Computed values

We ran r2SCAN on K3Cm(PO4)2 (space group P21/m) and found that its splitting between the top valence band and the next same-spin band is 0.06 eV.
When the lead neptunium sulfide Pb2Np3S8 (space group C2/m) is calculated with r2SCAN+rVV10, the splitting between the top valence band and the next same-spin band is 0.07 eV.
When Ag4MnGe2S7 (space group Cc) is calculated with r2SCAN, the splitting between the top valence band and the next same-spin band is 0.03 eV.
When the magnesium manganese oxide MgMn4O8 (space group C2/m) is calculated with r2SCAN+U, the splitting between the top valence band and the next same-spin band is 0.15 eV.
When the chromium fluoride CrF5 (space group P212121) is calculated with r2SCAN+U+rVV10, the splitting between the top valence band and the next same-spin band is 0.00 eV.
When the cesium chromium rhodium sulfide Cs2CrRhS4 (space group C2/c) is calculated with r2SCAN+rVV10, the splitting between the top valence band and the next same-spin band is 0.00 eV.
When the silver lead uranium sulfide AgPb2US5 (space group Cmc21) is calculated with r2SCAN+rVV10, the splitting between the top valence band and the next same-spin band is 0.00 eV.
When the strontium gadolinium osmium oxide Sr2GdOsO6 (space group P21/c) is calculated with r2SCAN, the splitting between the top valence band and the next same-spin band is 0.10 eV.
When the rubidium potassium cobalt chloride RbKCoCl4 (space group P21/m) is calculated with r2SCAN+U+rVV10, the splitting between the top valence band and the next same-spin band is 0.00 eV.
When the rubidium barium uranium sulfide Rb3Ba2US6 (space group C2/m) is calculated with r2SCAN+rVV10, the splitting between the top valence band and the next same-spin band is 0.50 eV and the separation of the valence-band edges of the two spin channels is 0.56 eV.
We ran r2SCAN+U+rVV10 on the thallium barium molybdenum chloride Tl2BaMoCl8 (space group P2/m) and found that its splitting between the top valence band and the next same-spin band is 0.13 eV.
When the rubidium zinc ruthenium fluoride Rb2Zn3RuF12 (space group R-3m) is calculated with r2SCAN, the splitting between the top valence band and the next same-spin band is 0.33 eV and the separation of the valence-band edges of the two spin channels is 0.41 eV.
We ran r2SCAN+rVV10 on C14H16CoN6O4S2 (space group P-1) and found that its splitting between the top valence band and the next same-spin band is 0.07 eV and its separation of the valence-band edges of the two spin channels is 0.42 eV.
We ran r2SCAN+U on the copper zinc cobalt fluoride CuZnCoF6 (space group C2/c) and found that its splitting between the top valence band and the next same-spin band is 0.00 eV.
We ran r2SCAN+U on the cesium manganese chromium fluoride CsMnCrF6 (space group P312) and found that its splitting between the top valence band and the next same-spin band is 0.00 eV and its separation of the valence-band edges of the two spin channels is 2.77 eV.
We ran r2SCAN on NaRuO(AsO4) (space group C2/c) and found that its splitting between the top valence band and the next same-spin band is 0.00 eV.